Simulation summary

formula  space group  functional  result
V8Co  I4/mmm  GGA-PBEsol  unit cell volume 225.1 Å³; number of atoms in the cell 18; volume per atom 12.50 Å³
LaCo5  Imma  r²SCAN  volume of the conventional unit cell (Z = 4) 351.6 Å³; volume per atom 14.65 Å³
diantimony trisulfide (Sb2S3)  R-3m  LDA  unit cell volume (hexagonal axes, 15 atoms) 341.2 Å³; volume per atom 22.75 Å³
Sc2TaCo3  Cmmm  optB88-vdW  conventional cell volume 178.2 Å³; number of formula units Z 2
CdMn2UO6  P1  r2SCAN+U+rVV10  volume of the conventional unit cell 268.0 Å³; number of formula units Z 2
LiSbS2  P4/mmm  HSE  unit cell volume 78.60 Å³; number of formula units Z 1; volume per atom 19.65 Å³
SrAuP  P6_3/mmc  r²SCAN  volume of the conventional unit cell 138.8 Å³; number of formula units Z 2; volume per atom 23.13 Å³
AgAu8In2  Immm  r²SCAN  conventional cell volume (22 atoms) 417.1 Å³; volume per atom 18.96 Å³
InGa4AsSb4  R3m  BEEF-vdW  unit cell volume (hexagonal axes) 920.6 Å³; number of formula units Z 3
Mg3Zn2O5  R-3m  PET-OMAD-S (machine-learned potential)  unit cell volume (hexagonal axes, 30 atoms) 285.2 Å³; volume per atom 9.508 Å³
RbHfZr2TaN5  R3m  r²SCAN  volume of the unit cell (hexagonal axes) 393.6 Å³; number of atoms in the cell 30
LiSbTe2  R-3m  MACE-MPA-0 (machine-learned potential)  cell volume (hexagonal axes) 344.3 Å³; number of formula units Z 3
Y5Cu4Ga  P4/mmm  MACE-MPA-0 (machine-learned potential)  cell volume V 216.7 Å³; number of atoms in the cell 10
palmierite-type barium orthovanadate  -  HSE  cell volume (hexagonal axes) 620.5 Å³; number of atoms in the cell 39
rock-salt indium(II) telluride  -  r²SCAN  cell volume 241.9 Å³; number of atoms in the cell 8
MgS  P63mc  r2SCAN+D3(BJ)  unit-cell volume 268.1 Å³; number of formula units Z 6; volume per atom 22.34 Å³
Sn3MoO6  Pc  r2SCAN+rVV10  conventional cell volume 1090 Å³; number of formula units Z 8
KCu2NbS4  Ama2  r2SCAN+rVV10  unit-cell volume 729.3 Å³; number of atoms in the cell 32; volume per atom 22.79 Å³
KRb5Ag2Br4  C2/m  GGA-PBEsol  unit cell volume 981.4 Å³; number of formula units Z 2
SrAu3Ge  P4/nmm  SevenNet-0 (machine-learned potential)  cell volume V (Z = 2) 231.8 Å³
Co5Ni4  I4/mmm  r²SCAN  conventional cell volume (18 atoms) 190.8 Å³
Pt3Fe4  R3  GGA-PBEsol  conventional cell volume (hexagonal axes) 277.4 Å³; number of atoms in the cell 21; volume per atom 13.21 Å³
Ag2In2TeSe3  C2  GGA-PBEsol  cell volume (16 atoms) 458.1 Å³; volume per atom 28.63 Å³
HfReB2  Amm2  GGA-PBEsol  unit cell volume 87.58 Å³; number of formula units Z 2
NbRh5  Cmmm  GGA-PBEsol  unit cell volume 168.1 Å³; number of atoms in the cell 12
YInO3  R32  vdW-DF-cx  unit cell volume (hexagonal axes) 416.3 Å³; number of atoms in the cell 30
beta-dizinc pyrophosphate  C2/m  MACE-MPA-0 (machine-learned potential)  conventional cell volume (22 atoms) 246.8 Å³
B2 HfCo  Pm-3m  BLYP  volume of the unit cell (2 atoms) 32.84 Å³
AgCuHgZrS4  I-4  GGA-PBEsol  cell volume 355.8 Å³; number of atoms in the cell 16; volume per atom 22.24 Å³
Sn3Si5C8  P3m1  r2SCAN+rVV10  unit cell volume (16 atoms) 207.1 Å³
D019 Mg3Cd  -  optB88-vdW  unit cell volume (8 atoms) 173.1 Å³
Zn4Se2STe  I-42m  Stillinger-Weber (force field)  cell volume (16 atoms) 376.4 Å³